Calculated properties

Compound; Space group; Theory; Result
calcium squarate; I4₁/amd; r2SCAN; "average Bader volume of Ca 12.5 Å^3; average Bader volume of C 9.0 Å^3; average Bader volume of O 17.5 Å^3"
Pu₃Br₃F₅; P-62m; r2SCAN+U; "average Bader volume of Pu 20.9 Å^3; average Bader volume of Br 43.9 Å^3; average Bader volume of F 15.7 Å^3"
GdTiSbO₆; P312; r2SCAN; "average Bader volume of Gd 15.1 Å^3; average Bader volume of Ti 6.8 Å^3; average Bader volume of Sb 8.8 Å^3; average Bader volume of O 14.1 Å^3"
iron platinum phosphide (Fe₃PtP₄); Pm; r2SCAN; "average Bader volume of Fe 9.4 Å^3; average Bader volume of Pt 16.0 Å^3; average Bader volume of P 13.3 Å^3"
intermetallic YRuZn; Imma; r2SCAN; "average Bader volume of Y 15.4 Å^3; average Bader volume of Ru 22.1 Å^3; average Bader volume of Zn 16.1 Å^3"
CoBe3; I4/mmm; r2SCAN; "average Bader volume of Co 26.0 Å^3; average Bader volume of Be 2.4 Å^3"